{"formula": "Ti (0001)/Gd₃NbO₇ (100) interface", "xc": "r2SCAN+rVV10", "remark": "this method failed a lab check: work of separation", "work of separation [J m⁻²]": 2.49}